Simulation summary

- cobalt [Fd$\bar{3}$m]: SevenNet-l3i5 (machine-learned potential) unit cell volume 275.9 Å³, number of atoms in the cell 24
- Ga4AlBAs6 [P3m1]: LDA unit cell volume 250.2 Å³, number of formula units Z 1
- Y$_{3}$GaO$_{6}$ [Cmc2$_{1}$]: r²SCAN+rVV10 unit cell volume 525.6 Å³, number of atoms in the cell 40, volume per atom 13.14 Å³
- low cristobalite (silica): PW91 unit cell volume (12 atoms) 162.6 Å³
- La$_{6}$CoIr$_{2}$Au [R3]: r2SCAN unit cell volume (hexagonal axes) 913.2 Å³, number of atoms in the cell 30, volume per atom 30.44 Å³
- antifluorite magnesium plumbide: WC unit cell volume (Z = 4) 324.1 Å³, volume per atom 27.01 Å³
- K2LiGaF6 [Fm-3m]: r2SCAN unit cell volume (40 atoms) 498.0 Å³
- FeAlSb [P3m1]: r²SCAN+rVV10 unit cell volume (Z = 26) 1622 Å³
- B2 AlIr [Pm-3m]: SevenNet-l3i5 (machine-learned potential) unit cell volume (Z = 1) 27.46 Å³, volume per atom 13.73 Å³
- ZnCd4SSe2Te2 [Cm]: Stillinger-Weber (force field) unit cell volume 565.5 Å³, number of formula units Z 2, volume per atom 28.27 Å³
- Cd$_{2}$HgSe$_{3}$ [P3m1]: PET-OMAD-S (machine-learned potential) unit cell volume (6 atoms) 170.2 Å³
- trimanganese silicide [Pm$\bar{3}$m]: r2SCAN unit cell volume 47.91 Å³, number of formula units Z 1, volume per atom 11.98 Å³
- LuSbAs [C2]: SevenNet-0 (machine-learned potential) unit cell volume 582.2 Å³, number of atoms in the cell 24, volume per atom 24.26 Å³
- YSc2Al2 [P4/mbm]: r2SCAN unit cell volume (Z = 2) 227.5 Å³
- rosiaite (lead metaantimonate): optB88-vdW unit cell volume (Z = 1) 139.0 Å³, volume per atom 15.45 Å³
- Ba$_{3}$Bi$_{2}$ [P$\bar{3}$m1]: PBEsol unit cell volume (5 atoms) 223.4 Å³